Compound & Symmetry & Functional & Result \\
\hline
Li2TaNbO6 & R3 & r²SCAN & S$_{11}$ + S$_{12}$ at 0 K 4.39 1/TPa; S$_{13}$ at 0 K -1.24 1/TPa; S$_{33}$ at 0 K 4.63 1/TPa \\
Ag2In2TeSe3 & C2 & HSE06 with spin–orbit coupling & Seebeck coefficient along the most conductive principal axis at 600 K without doping -502 μV/K; Seebeck coefficient along the most conductive principal axis at 900 K without doping -347 μV/K; zero-doping Seebeck coefficient at 600 K in the second most conductive principal direction -554 μV/K; zero-doping Seebeck coefficient at 900 K in the second most conductive principal direction -376 μV/K; intrinsic thermopower along the third most conductive direction at 600 K -563 μV/K; intrinsic thermopower along the third most conductive direction at 900 K -380 μV/K \\
ZnTiF$_{6}$ & No. 148 & r²SCAN & average self-force constant of Zn 169 N/m; average self-force constant of Ti 491 N/m; average self-force constant of F 134 N/m \\
Y$_{4}$GaSbS$_{9}$ & No. 41 & r2SCAN shifted to the HSE06 gap & real part of the refractive index for E ∥ a at 589 nm 2.90; index of refraction along b at a wavelength of 589 nm 2.83; RI at 589 nm (along c) 2.74 \\